At the SevenNet-0 (machine-learned potential) level, TiVSi$_4$ (space group Amm2) shows a unit cell volume (Z = 2) of 162.7 Å³.

At the PET-MAD-S 1.6 (machine-learned potential) level, Mg$_3$AgAl$_3$Ge$_2$ (space group P-62m) shows a unit cell volume of 163.2 Å³ and a number of atoms in the cell of 9.

According to DFT (PBE), YGa$_2$AlN$_4$ (space group Cmm2) has a unit cell volume (32 atoms) of 413.8 Å³ and a volume per atom of 12.93 Å³.

At the r2SCAN+D4 level, Fe$_2$B$_2$O$_5$ (space group P-1) shows a unit cell volume (18 atoms) of 178.2 Å³.